Computed values

[HSE06 hybrid DFT] tetragonal spinel CuRh₂O₄: largest eigenvalue of the hole effective mass tensor = 3.2 mₑ, mdh* = 4.7 mₑ, effective density of states in the valence band at 300 K = 2.5e+20 per cm³
[r²SCAN+rVV10] amorphous Sb-S-Te (36 at.% S and 24 at.% Te, balance Sb) (remark: a learned potential made the glass; this method failed its lab check; its conductivities tend to be low): thermal conductivity (Allen-Feldman, 600 K) = 0.182 W/(m·K)
[r²SCAN with HSE06 band edges] HfZr₃O₈ (space group P1, no. 1), nitrogen replacing oxygen, site 1a at 0.34 0.36 0.4 (remark: further charges may be stable): number of unpaired electrons (q = +3) = 0.00, number of unpaired electrons (q = +2) = 1, number of unpaired electrons (q = +1) = 0.00, number of unpaired electrons (q = 0) = 1, number of unpaired electrons (q = -1) = 0.00
[derived from VASP (r²SCAN) and from the RPA on formation and cohesion (on r²SCAN's orbitals)] ScAl₃N₄ (space group Amm2, no. 38): RPA correction to the DFT formation energy = 0.055 eV atom⁻¹
[HSE06 hybrid DFT] LiMnBr₄ (space group I4̄, no. 82): V/N = 34.3 Å^3/atom
[DFT (PBEsol)] SrRhO₆I (space group P312, no. 149) (remark: doubtful: two programs disagree under PBEsol): calculated VBM–CBM gap = 0.88 eV
[r²SCAN+rVV10 with HSE06 band edges] Ge₂SeS (space group P2₁/m, no. 11), fluorine replacing sulfur (remark: further charges may be stable): (+/−) transition level above the valence band = 0.88 eV, (+/−) transition level below the conduction band = 0.66 eV
[r2SCAN meta-GGA] enargite-type Cu₃PS₄: n(Cu 3d) per atom summed over filled states = 9.7, VBM-referenced center of mass of the occupied Cu 3d partial DOS = -2.15 eV, n(P 3p) per atom summed over filled states = 2.8, n(S 3p) per atom summed over filled states = 4.7, VBM-referenced center of mass of the occupied S 3p partial DOS = -4.57 eV
[r²SCAN+U and HSE06] GaAl2VO6 (space group R3): static k value = 13.3
[r2SCAN meta-GGA] TiSiC₂ (space group P3m1, no. 156), at 3 GPa: lattice parameter along the a axis = 3.224 Å, c lattice constant = 5.102 Å, theoretical density = 3.614 g cm⁻³, ⟨dNN⟩ = 1.907 Å, minimum first-shell distance around C = 1.867 Å, maximum distance from C to its first-shell neighbors = 2.104 Å
[r²SCAN+rVV10] KErSe2 (space group R-3m): bulk modulus K = 44 GPa
[r2SCAN meta-GGA] CaTe₃O₈ (space group C2/c, no. 15): average Bader volume per Ca atom = 11.8 Å^3, average Bader volume per Te atom = 13.6 Å^3, average Bader volume per O atom = 13.6 Å^3
[r2SCAN meta-GGA] Y₃IrPt₂Sn₃ (space group P6̄2m, no. 189): a-axis resistivity at 300 K = 31 μΩ-cm, ρ (I ∥ c) at 300 K = 12 μΩ-cm
[r2SCAN meta-GGA] Sc₆Ge₂SeS₃ (space group C2/m, no. 12): average Bader volume per Sc atom = 11.1 Å^3, average Bader volume per Ge atom = 29.2 Å^3, average Bader volume per Se atom = 28.4 Å^3, average Bader volume per S atom = 26.1 Å^3
[r2SCAN meta-GGA] Mg₃ZnIn₂ (100) (space group P4/mmm, no. 123), top layer Mg (out of 3 Mg), then 2 In (out of ZnIn₂) and 3 Mg: E_vac − EF = 3.73 eV
[r²SCAN+rVV10 with HSE06 band edges] Bi(0001)/monolayer h-BN: electron Schottky barrier = 2.811 eV, hole Schottky barrier = 2.81 eV
[r²SCAN shifted to the HSE06 gap] Sr₂Ga₂S₅ (space group Pbca, no. 61): long-wavelength index of refraction = 2.23, clamped-ion dielectric permittivity ε(∞) = 4.97, refractive index at 589 nm = 2.32, long-wavelength birefringence = 0.025, optical anisotropy Δn (589 nm) = 0.026, Abbe no. = 19
[PBEsol+DMFT] NaVF₄ (space group P2₁/c, no. 14): maximum PM-phase persistent d-shell moment = 1.965 Bohr magnetons, maximum instantaneous local moment of a d shell = 2.083 Bohr magnetons
[a learned potential] amorphous Y-Si-Sr-O (cation ratio Y:Si:Sr = 39:37:24): mass per unit volume = 4.099 g cm⁻³, atomic number density ρ0 = 69.471 atoms/nm³, mean cationic coordination number = 5.759
[r²SCAN+rVV10] C14H11O4Rb (space group C2/c): bulk modulus K = 14 GPa
[r2SCAN meta-GGA] La₃Rh₂Ir (space group C2/m, no. 12): E_form = -0.81 eV atom⁻¹
[HSE06 with spin–orbit coupling] Hg₂ZnS₃ (space group P3m1, no. 156): electrical conductivity per relaxation time σ/τ of the undoped material at 600 K = 0.00047 ×10¹⁸ per Ω m s, electrical conductivity per relaxation time σ/τ of the undoped material at 900 K = 0.018 ×10¹⁸ per Ω m s
[r²SCAN+rVV10] AuScSnTe3 (space group Cmcm): 400–700 nm absorption cross section per volume of a sphere in water in the small-particle limit = 9.7 μm²/μm³, 700–1350 nm absorption cross section per volume of a sphere in water in the small-particle limit = 1.7 μm²/μm³
[r2SCAN meta-GGA] CaSc₅Mn₃ (space group P2/m, no. 10): E_form = 0.09 eV atom⁻¹
[r2SCAN meta-GGA] creedite (Ca₃Al₂(SO₄)(OH)₂F₈·2H₂O): dNN(H–O) = 0.97 Å, dNN(S–O) = 1.47 Å, dNN(Al–F) = 1.77 Å, dNN(Ca–F) = 2.26 Å
[HSE06 with spin–orbit coupling] alpha-quartz SiO2 (space group P3221), holes: (PF/τ)_max (300 K) = 28 ×10¹⁰ W/(m K² s), (PF/τ)_max (600 K) = 32 ×10¹⁰ W/(m K² s), (PF/τ)_max (900 K) = 33 ×10¹⁰ W/(m K² s)
[r²SCAN+rVV10] Ba₂SrSnSe₄ (001) (space group P2/m, no. 10), top layer half a layer of BaSn, then 2 Se, from the bulk band edges: surface electron affinity χ = 1.26 eV
[HSEsol] TiVGe (space group I4/mmm, no. 139), +1% uniaxial strain along [100]: V/N = 14.4 Å^3/atom
[r²SCAN+U] Sr3Cr2Ge3O12 (space group Ia-3d): Sr RMS displacement per axis at 0 K = 0.037 Å, Cr RMS displacement per axis at 0 K = 0.036 Å, Ge RMS displacement per axis at 0 K = 0.033 Å, O RMS displacement per axis at 0 K = 0.053 Å
[r2SCAN meta-GGA] Li₄RhH₄ (space group I4/m, no. 87): ε2 at 3 eV excluding the intraband (Drude) term = 2.2, ε2 at 5 eV excluding the intraband (Drude) term = 2.6
[DFT (PBEsol)] AuIn₂Bi (space group R3m, no. 160), on the lattice of AgIn2Bi: D(E) averaged from about 0.2 eV below to about 0.2 eV above EF = 0.405 states/eV per atom, ⟨vF⟩ = 9.286 10⁵ m/s
[r²SCAN+rVV10] hydrodresserite (BaAl₂(CO₃)₂(OH)₄·3H₂O): dNN(H–O) = 0.97 Å, dNN(C–O) = 1.27 Å, dNN(Al–O) = 1.84 Å, dNN(Ba–O) = 2.72 Å